{"formula": "PaCl5", "sg": "C2/c", "xc": "optB86b-vdW", "binding energy Eb between chains [meV/Å]": 150, "excess energy of a freestanding 1D chain over the lowest-energy crystal [meV/Å]": 150}